r²SCAN run on tetragonal AgZn₂InPo₄ in I-42m, (001) slab (remark: on (001), next to Po and Zn) finished: barrier to splitting gaseous H2 in r2SCAN = 1.426 eV, energy of H2's fragments side by side in r2SCAN = 1.05 eV, transition-state energy for splitting H2 in r2SCAN = 1.43 eV